DFT results

According to r2SCAN, SrCu5Zn7 (Imm2, orthorhombic) has an unscreened plasma energy of the conduction electrons of 5.30 eV, a lowest of the three principal unscreened plasma energies of 5.19 eV, a position of the lowest plasmon resonance of 11.74 eV, a localised surface plasmon Q factor (−ε_1/ε_2) for 633 nm light of 1.3, a percentage of solar radiation absorbed by an opaque slab of 22 % and a daylight transmission at 10 nm thickness of 29 %.
At the r²SCAN+U+rVV10 level, KCdCoCl5 (C2/c, monoclinic) shows a number of electrons in occupied 3p states per Cl atom of 5.7 and a centroid of the occupied Cl 3p PDOS (E_VBM = 0) of -1.66 eV.
According to r2SCAN, TbRhSn (P-62m, hexagonal) has a mean atomic volume of 21.0 Å3/atom.
According to MGGAC, BiCrBr6 (C2, monoclinic) has a m_e* of 2.04 m_e.
At the r2SCAN level, MgZnSnO4 (Imma, orthorhombic) shows a Fröhlich α (electrons) of 1.25, an electron polaron binding energy E_p of 90 meV, a m*_pol (electron) of 0.35 m_e, a Fröhlich coupling constant α for holes of 3.86, a hole polaron binding energy of 296 meV and an effective LO phonon energy ħω_LO of 71 meV.
According to SevenNet-l3i5 (machine-learned potential), ordered Mo1.5W1.5Si (R32, rhombohedral) (+2% (0001) biaxial strain, out-of-plane dimension fixed) has an E_strained − E_unstrained of 19.43 meV/atom and a direction-averaged in-plane stress σ_ip (positive for tension) of 9.772 GPa.
At the r²SCAN + SOC level, hole transport in BaCaGe (Pnma, orthorhombic) (remark: The undoped crystal's own electrons and holes change the coefficient by 10 μV/K or more up to 10¹⁹ per cm³ at 600 K and up to 10²⁰ at 900 K, and the second set's often at heavier doping and lower temperature too. Those values, of which some even have their sign reversed, hang on the gap, and on giving electrons and holes the same relaxation time. r2SCAN usually makes a gap too narrow. HSE06 gives these bands a gap of 0.68 eV) shows a thermoelectric power (TEP) at 900 K with doping of 1e+18 per cubic centimetre of -170 μV K⁻¹, a thermoelectric power (TEP) at 900 K with doping of 1e+20 per cubic centimetre of 308 μV K⁻¹ and a thermoelectric power (TEP) at 900 K with doping of 1e+21 per cubic centimetre of 153 μV K⁻¹.
According to r²SCAN+rVV10, Ni2Te (Cmcm, orthorhombic) has a lowest zone-center optical phonon frequency (negative if imaginary) of 80.22 cm^-1.
At the HSE06 + SOC level, electrons as charge carriers in Al2Te5 (I4/m, tetragonal) shows a thermoelectric power (TEP) at 300 K with doping of 1e+18 per cubic centimetre of -421 μV K⁻¹, a thermoelectric power (TEP) at 300 K with doping of 1e+19 per cubic centimetre of -236 μV K⁻¹, a thermoelectric power (TEP) at 300 K with doping of 1e+20 per cubic centimetre of -115 μV K⁻¹ and a thermoelectric power (TEP) at 300 K with doping of 1e+21 per cubic centimetre of -62 μV K⁻¹.
At the BLYP level, a neutral missing Si atom (VSi) (site 1 of 8) in SnSi8C (Cm, monoclinic) (30-atom supercell, elemental reference states) (remark: doubtful: it includes the strain energy of another functional's geometry) shows a defect formation energy of 0.84 eV.
According to HSEsol, SmAgO2 (R-3m, rhombohedral) has a static relative permittivity of 9.9.
At the HSE06 + SOC level, Cu2ZrSe3 (C2/m) shows an intrinsic carrier concentration at 600 K of 3.4e+15 cm^-3 and an intrinsic carrier concentration at 900 K of 2e+17 cm^-3.